Simulation summary

NdP (Fm-3m), (001) surface, 11.5 Å film | r2SCAN (remark: doubtful: the cell isn't fully relaxed) | surface energy: 0.7 J/m2
NiIrAs2Se2(010) slab (#4), treated as non-magnetic | r2SCAN | surface energy: 0.8 J/m2
Pt3AgZn2(103) slab (#123), Pt-terminated, with PtAgZn2 beneath | r2SCAN | surface energy: 1.4 J/m2
BaCo2Ga5(100) slab (#71), 10.1 Å thick film | MACE-MPA-0 (machine-learned potential) | surface energy: 0.9 J/m2
Cu2Ga2TeSe3 (C2), (11-1) surface | r²SCAN+rVV10 | surface energy: 0.5 J/m2
Ca3SiO4Br2(110) slab (#2), 8.8 Å thick film | PBEsol+D3 (remark: doubtful: it includes the strain energy of another functional's geometry) | surface energy: 0.9 J/m2
Co2TiIn(10-12) slab (#194) | r2SCAN | surface energy: 1.7 J/m2
Ni5Si(131) slab (#65) | r2SCAN | surface energy: 2.0 J/m2
ScRe2Os2B3C2(10-11) slab (#194) | r2SCAN | surface energy: 2.9 J/m2
MnFeCo(110) slab (#107) | r2SCAN | surface energy: 2.2 J/m2
YRu2Ge2(100) slab (#139), 6.3 Å thick film | HSE06 (remark: doubtful: it includes the strain energy of another functional's geometry) | surface energy: 2.2 J/m2
MgHf2Ni9 (P4/mmm), (001) surface | r2SCAN | surface energy: 2.0 J/m2
Ni2Pt(031) slab (#71) | r2SCAN | surface energy: 1.9 J/m2
cubic MgZrF6(100) slab, terminated by a half layer of F, with MgZrF4 beneath | r2SCAN | surface energy: 0.4 J/m2
YZrAs (I4/mmm), (103) surface, ending in half a plane of Zr over As | r2SCAN | surface energy: 1.4 J/m2
SrAu2Ge2(001) slab (#139), terminated by a half layer of Sr, with Ge beneath | r2SCAN | surface energy: 1.0 J/m2
scheelite-type ScVO4(101) slab, O-terminated, with O, V and O beneath | r2SCAN | surface energy: 1.1 J/m2
Mg3Gd (Fm-3m), (110) surface, 7.7 Å film | HSE06 (remark: not the ground state; doubtful: it includes the strain energy of another functional's geometry) | surface energy: 0.9 J/m2
Mg2GaAsN4(010) slab (#31) | r2SCAN | surface energy: 1.4 J/m2
Hf2NiRuSb2 (I-42d), (103) surface, no spin | r2SCAN (remark: may be polar) | surface energy: 1.9 J/m2
PdAuAg (C2), (100) surface, 6.9 Å film | EAM (force field) | surface energy: 1.1 J/m2
NbSiAs(001) slab (#129) | r2SCAN | surface energy: 0.9 J/m2
La2Zr2O7 (Fd-3m), (110) surface | r2SCAN | surface energy: 1.3 J/m2
Fe32AsS31(100) slab (#99) | r2SCAN | surface energy: 0.8 J/m2